| compound | space group | functional | result |
|---|---|---|---|
| Zn₉Pt₂Sr₃ | #71 | r2SCAN meta-GGA | imaginary dielectric function ε2 (interband only) at 0.5 eV 114; imaginary dielectric function ε2 (interband only) at 0.75 eV 60; imaginary dielectric function ε2 (interband only) at 1 eV 37; imaginary dielectric function ε2 (interband only) at 1.25 eV 27; imaginary dielectric function ε2 (interband only) at 1.5 eV 21; imaginary dielectric function ε2 (interband only) at 2 eV 13 |
| GaIn₂Ru₆Nb₃ | #71 | DFT (PBEsol) | mean density of states in a window of roughly ±0.4 eV centred on EF 0.209 states/eV per atom; G_VRH 109.2 GPa; E_Hill 284.5 GPa; largest normal-mode wavenumber at the simulation cell's Brillouin-zone center 242.2 1/cm; mixing energy relative to NbRu₂Ga and NbRu₂In in the Fm-3m structure 6.675 meV/atom; ν (Hill average) 0.302 |